Computed values

According to r2SCAN+D3(BJ), Ge₄Ga₄Bi₄SeS₃ in P3m1 has a unit cell volume of 430.8 Å³ and a number of formula units Z of 1.

According to r2SCAN meta-GGA, the chromium titanium oxide Cr₃Ti₃O₈ in R3̄m has a cell volume V (hexagonal axes) of 462.4 Å³, a number of atoms in the cell of 42 and a volume per atom of 11.01 Å³.

According to r2SCAN meta-GGA, the titanium ruthenium fluoride TiRuF₆ in R3̄ has a unit cell volume (hexagonal axes, Z = 3) of 313.9 Å³.

At the DFT-LDA level, sylvite (muriate of potash) shows a cell volume V (Z = 4) of 225.5 Å³.

At the r2SCAN meta-GGA level, ZrCu4Zn in F-43m shows a conventional cell volume (24 atoms) of 325.4 Å³.

According to r2SCAN meta-GGA, the La-Ag-Zn compound LaAgZn₂ in Cmcm has a cell volume (16 atoms) of 333.6 Å³.

According to r2SCAN meta-GGA, AuAlSiSe₄ in I4̄ has a cell volume of 339.4 Å³ and a number of atoms in the cell of 14.

According to WC, the hafnium titanium germanide HfTiGe₂ in Pmmn has a unit cell volume of 137.6 Å³ and a number of formula units Z of 2.

According to WC, Ga₂S₃ (digallium trisulfide) in Imm2 has a cell volume (10 atoms) of 212.5 Å³ and a volume per atom of 21.25 Å³.

At the MS1 level, TeO₂ (tellurium(IV) oxide) in Ima2 shows a cell volume V of 419.0 Å³ and a number of atoms in the cell of 24.

At the HSE06 hybrid DFT level, the Ba-Au-Ga compound BaAu₂Ga₂ in I4/mmm shows a volume of the unit cell (Z = 2) of 234.9 Å³.

At the DFT (PBE) level, the sodium silver selenide NaAgSe in P4/nmm shows a unit cell volume (Z = 2) of 134.2 Å³.

At the r2SCAN+U level, the iron niobium vanadium oxide FeNbV₂O₈ in P2/m shows a conventional cell volume (Z = 1) of 126.8 Å³ and a volume per atom of 10.57 Å³.

At the MACE-MPA-0 (machine-learned potential) level, ZnB2GeO6 in R-3 shows a unit cell volume (hexagonal axes) of 273.1 Å³ and a number of formula units Z of 3.

According to r2SCAN meta-GGA, the W-Ir-Pt compound WIrPt in Pnma has a cell volume V (12 atoms) of 179.0 Å³.

According to LAK, chalcostibite copper antimony disulphide in Pnma has a unit-cell volume of 369.8 Å³ and a number of atoms in the cell of 16.

According to LDA+U, Ba3TiSn2O9 in P-3m1 has a cell volume V of 201.0 Å³ and a number of atoms in the cell of 15.

At the DFT-LDA level, Li2SiS3 in Cmc21 shows a cell volume of 447.8 Å³ and a number of atoms in the cell of 24.

At the SevenNet-0 (machine-learned potential) level, the scandium oxide Sc₄O in Cmce (remark: doubtful: it relaxed to a cell whose proportions differ from the given one's by over 8%) shows a cell volume V of 362.7 Å³ and a number of formula units Z of 4.

According to r2SCAN+rVV10, the cesium strontium nitride CsSr₄N₈ in Fmmm has a cell volume (Z = 4) of 977.6 Å³ and a volume per atom of 18.80 Å³.

At the r2SCAN+rVV10 level, CsSrCl₃ (cesium strontium chloride) in Pnma shows a conventional cell volume (Z = 4) of 656.8 Å³.

According to r2SCAN+rVV10, the Ti-Rh-Ni compound TiRhNi₄ in F4̄3m has a unit cell volume (24 atoms) of 279.7 Å³.

According to r2SCAN+D4, HgSe (mercury(II) selenide) in C2/c has a unit cell volume of 221.0 Å³ and a number of formula units Z of 4.

At the r2SCAN+rVV10 level, the magnesium mercury selenide Mg₃Hg₂Se₅ in R3m shows a cell volume V (hexagonal axes) of 816.0 Å³ and a number of formula units Z of 3.

According to r2SCAN meta-GGA, the titanium nickel germanide TiNiGe₂ in Pmn2₁ has a unit cell volume of 117.8 Å³ and a number of atoms in the cell of 8.

According to DFT (PBEsol), TiSiO₄ (titanium orthosilicate) in Cmmm has a volume of the unit cell (Z = 2) of 109.4 Å³.

At the r2SCAN+rVV10 level, the iron nickel antimonide Fe₃Ni₃Sb₄ in Cm shows a cell volume V of 2640 Å³, a number of atoms in the cell of 160 and a volume per atom of 16.50 Å³.

At the SevenNet-0 (machine-learned potential) level, the Mn-Fe-Pt-Ni compound MnFePt₃Ni₃ in C2/m shows a unit-cell volume of 210.8 Å³ and a number of atoms in the cell of 16.

At the DFT (PBEsol) level, Li₃NbV₂Co₃Al₃ in Imm2 shows a unit cell volume (Z = 2) of 288.8 Å³ and a volume per atom of 12.04 Å³.

At the r2SCAN+rVV10 level, BAsO3 in R3 shows a unit cell volume (hexagonal axes, 15 atoms) of 199.8 Å³.

At the r2SCAN+rVV10 level, the sodium silver aluminum oxide NaAgAl₂O₄ in P3̄m1 shows a unit cell volume of 80.88 Å³ and a number of atoms in the cell of 8.

At the DFT (PBEsol) level, the Ni-Ga compound NiGa₃ in P4₂/mnm shows a conventional cell volume (Z = 4) of 250.7 Å³.